Calculated properties

When Ni2PdSe4 (space group Cmmm) is calculated with PBEsol, the density of states within about 0.4 eV of the Fermi level is 0.673 states/eV per atom, the shear modulus (Hill average) is 26.86 GPa, the Young's modulus (Hill average) is 72.43 GPa, the highest zone-centre vibration of the computed cell is 233.6 cm⁻¹, the Poisson's ratio (Hill average) is 0.348 and the longitudinal speed of sound in a polycrystal is 3.930 km/s.
We ran PBEsol on monoclinic Al3 Sb1 Te2 (space group C2/m) and found that its density of states within about 0.4 eV of the Fermi level is 0.288 states/eV per atom.